Simulation summary

## Rb3AgPdO4 in Cmcm, no. 63
r²SCAN results
net magnetic moment: 0.00 μB/formula unit

## spinel CdSc2S4
r2SCAN+rVV10 results
net magnetic moment: 0.00 μB/formula unit

## CrNiAl12 in Amm2, no. 38
r²SCAN results
net magnetic moment: 0.00 μB/formula unit

## W2AlSi3 in P4mm, no. 99
r²SCAN results
net magnetic moment: 0.00 μB/formula unit

## MnPtBe2 in P4/mmm, no. 123
r²SCAN results
net magnetic moment: 0.00 μB/formula unit

## MnCu2Ge in Cmcm, no. 63
LDA results
remark: another spin order may be lower
net magnetic moment: 3.05 μB/formula unit

## TiCoGe in P-62m
TM results
net magnetic moment: 0.33 μB/formula unit

## Ca3Ga in Pnma
r²SCAN results
remark: the magnetic order is undecided
net magnetic moment: 0.95 μB/formula unit

## La2ZnNiO6 in P2_1/c, no. 14
r2SCAN+U results
net magnetic moment: 0.00 μB/formula unit

## LaCr2Ga2 in I4/mmm, no. 139
PBEsol results
net magnetic moment: 0.00 μB/formula unit

## Lu3Hf2N4 in P-3m1, no. 164
r²SCAN results
net magnetic moment: 0.00 μB/formula unit

## TaVIr2Ge2 in P-4m2
r²SCAN results
net magnetic moment: 0.00 μB/formula unit

## ReIrGa5Si in C2/m, no. 12
r²SCAN results
net magnetic moment: 0.00 μB/formula unit

## triclinic CuWO4
HISS results
remark: not the ground state
net magnetic moment: 1.00 μB/formula unit

## wolframite-type MgMoO4
r2SCAN+U results
net magnetic moment: 0.00 μB/formula unit

## Ti3Pd2 in P4/mmm, no. 123
rMS-RPBEl results
net magnetic moment: 1.02 μB/formula unit

## MoRu in Pm-3m, no. 221
LDA results
net magnetic moment: 0.00 μB/formula unit

## LiSr2Zn2GaN4 in Cm, no. 8
r²SCAN results
net magnetic moment: 0.00 μB/formula unit

## TaFeIr2 in I-4m2
HSE06 results
remark: not the ground state
net magnetic moment: 3.48 μB/formula unit

## CaRuSi2 in P21/m
r²SCAN results
net magnetic moment: 0.00 μB/formula unit

## P4Se5 in P2_1, no. 4
r2SCAN+rVV10 results
net magnetic moment: 0.00 μB/formula unit

## BeV2O6 in C2, no. 5
r2SCAN+U results
remark: the magnetic order is undecided
net magnetic moment: 0.00 μB/formula unit

## Fe6Ge2Si in P-62m, no. 189
r²SCAN results
net magnetic moment: 13.16 μB/formula unit

## 2H-MoTe2
rev-vdW-DF2 results
net magnetic moment: 0.00 μB/formula unit